VMoCoNi3 (C2)
functional: revPBE
conventional cell volume: 145.1 Å³
number of formula units Z: 2
volume per atom: 12.09 Å³

Cu₄Ge₂S₄SeTe₃Zn₂ (P1)
functional: PET-OMAD-S (machine-learned potential)
conventional cell volume (16 atoms): 342.9 Å³

NiPdTi₂ (Cmmm)
functional: DFT (r2SCAN)
conventional cell volume (8 atoms): 114.1 Å³

CsEuBr3 (Pnma)
functional: r²SCAN+rVV10
conventional cell volume: 781.6 Å³
number of formula units Z: 4

RaS₄W (I4̄)
functional: r²SCAN+rVV10
conventional cell volume (12 atoms): 320.3 Å³

AgPt₉Sn₂ (P4/mmm)
functional: DFT (r2SCAN)
conventional cell volume (Z = 1): 193.0 Å³

CdMgTe₄Zn₂ (Cm)
functional: optPBE-vdW
conventional cell volume: 522.5 Å³
number of formula units Z: 2

InS₆Sc₃Tl₂ (C2/m)
functional: PET-MAD-S 1.6 (machine-learned potential)
conventional cell volume (Z = 2): 558.1 Å³
volume per atom: 23.25 Å³

O₃Y₂ (R3̄c)
functional: SevenNet-l3i5 (machine-learned potential)
conventional cell volume (hexagonal axes, Z = 6): 448.9 Å³
volume per atom: 14.96 Å³

Mg2SiAl2 (P2/m)
functional: hybrid DFT (HSE06)
conventional cell volume: 89.74 Å³
number of formula units Z: 1
volume per atom: 17.95 Å³

AlAs₆Ga₃In₆P₄ (Pm)
functional: hybrid DFT (HSE06)
conventional cell volume: 501.8 Å³
number of formula units Z: 1

HfMoN₂ (P4/mmm)
functional: MACE-MPA-0 (machine-learned potential)
conventional cell volume: 44.42 Å³
number of atoms in the cell: 4
volume per atom: 11.11 Å³